compound, symmetry, functional, remark, result
tetragonal Ga4La2RhSn2, I4/mmm, r²SCAN, -, E_hull 79 meV atom⁻¹; crystal binding energy relative to isolated atoms 4.13 eV/atom; D(E_F) 0.42 per eV per atom; unenhanced Sommerfeld coefficient γ 8.91 mJ/(mol K²); ρ 7.54 g/cm3; ΔE_f with SOC -0.664 eV/atom
V2FeNi5, Pbam, r²SCAN, -, E_hull 51 meV atom⁻¹; crystal binding energy relative to isolated atoms 4.81 eV/atom; D(E_F) 0.66 per eV per atom; unenhanced Sommerfeld coefficient γ 12.40 mJ/(mol K²); ρ 8.42 g/cm3
Y2MgSi2, P4/mbm, r²SCAN, -, E_hull 0.0 meV atom⁻¹; crystal binding energy relative to isolated atoms 4.64 eV/atom; D(E_F) 0.29 per eV per atom; unenhanced Sommerfeld coefficient γ 3.40 mJ/(mol K²); ρ 3.94 g/cm3
Rh4Zn3Ge, P4/mmm, r²SCAN, -, E_hull 11 meV atom⁻¹; crystal binding energy relative to isolated atoms 4.31 eV/atom; D(E_F) 0.28 per eV per atom; unenhanced Sommerfeld coefficient γ 5.20 mJ/(mol K²); ρ 10.61 g/cm3
monoclinic C5OTi6, C2/m, r²SCAN, -, E_hull 0.0 meV atom⁻¹; crystal binding energy relative to isolated atoms 7.09 eV/atom; D(E_F) 0.26 per eV per atom; unenhanced Sommerfeld coefficient γ 7.3 mJ/(mol K²); ρ 5.00 g/cm3
cubic As12BaIr4, Im-3, r²SCAN, -, E_hull 71 meV atom⁻¹; crystal binding energy relative to isolated atoms 4.36 eV/atom; D(E_F) 0.55 per eV per atom; unenhanced Sommerfeld coefficient γ 22.1 mJ/(mol K²); ρ 9.28 g/cm3; ΔE_f with SOC -0.530 eV/atom
orthorhombic Ag5RuY6, Cmmm, r²SCAN, -, E_hull 13 meV atom⁻¹; crystal binding energy relative to isolated atoms 4.11 eV/atom; D(E_F) 0.73 per eV per atom; unenhanced Sommerfeld coefficient γ 20.6 mJ/(mol K²); ρ 7.04 g/cm3
GaCr2Se4, Fd-3m, r²SCAN, -, E_hull 26 meV atom⁻¹; crystal binding energy relative to isolated atoms 3.62 eV/atom; D(E_F) 0.28 per eV per atom; unenhanced Sommerfeld coefficient γ 4.62 mJ/(mol K²); ρ 5.39 g/cm3
orthorhombic B6Dy2Re, Pbam, r²SCAN, 4f levels left out, E_hull 0.0 meV atom⁻¹; D(E_F) 0.18 per eV per atom; unenhanced Sommerfeld coefficient γ 3.87 mJ/(mol K²); ρ 9.85 g/cm3; ΔE_f with SOC -0.693 eV/atom
ScNbSi, P4/nmm, r²SCAN, -, E_hull 0.0 meV atom⁻¹; crystal binding energy relative to isolated atoms 5.74 eV/atom; D(E_F) 0.47 per eV per atom; unenhanced Sommerfeld coefficient γ 3.36 mJ/(mol K²); ρ 4.93 g/cm3
tetragonal ordered Sr0.25Ca0.75Au, P4/mmm, r²SCAN, -, E_hull 54 meV atom⁻¹; crystal binding energy relative to isolated atoms 3.51 eV/atom; D(E_F) 0.67 per eV per atom; unenhanced Sommerfeld coefficient γ 3.18 mJ/(mol K²); ρ 8.43 g/cm3; ΔE_f with SOC -0.792 eV/atom
hexagonal Mn3RbSb5, P6/mmm, r2SCAN+rVV10, -, E_hull 72 meV atom⁻¹; crystal binding energy relative to isolated atoms 3.02 eV/atom; D(E_F) 0.40 per eV per atom; unenhanced Sommerfeld coefficient γ 8.55 mJ/(mol K²); ρ 6.09 g/cm3; ΔE_f with SOC -0.222 eV/atom
orthorhombic Ni5Si3, Cmmm, r²SCAN, -, E_hull 57 meV atom⁻¹; crystal binding energy relative to isolated atoms 5.12 eV/atom; D(E_F) 0.40 per eV per atom; unenhanced Sommerfeld coefficient γ 7.52 mJ/(mol K²); ρ 7.35 g/cm3
MoMnNi14, P4/mmm, r²SCAN, -, E_hull 41 meV atom⁻¹; crystal binding energy relative to isolated atoms 4.65 eV/atom; D(E_F) 1.12 per eV per atom; unenhanced Sommerfeld coefficient γ 42.4 mJ/(mol K²); ρ 9.19 g/cm3
hexagonal CuMg4Ni, P6222, r²SCAN, -, E_hull 0.0 meV atom⁻¹; crystal binding energy relative to isolated atoms 2.68 eV/atom; D(E_F) 0.38 per eV per atom; unenhanced Sommerfeld coefficient γ 5.40 mJ/(mol K²); ρ 3.53 g/cm3
hexagonal As3MnZr5, P63/mcm, r²SCAN, -, E_hull 212 meV atom⁻¹; crystal binding energy relative to isolated atoms 5.29 eV/atom; D(E_F) 0.71 per eV per atom; unenhanced Sommerfeld coefficient γ 15.12 mJ/(mol K²); ρ 7.36 g/cm3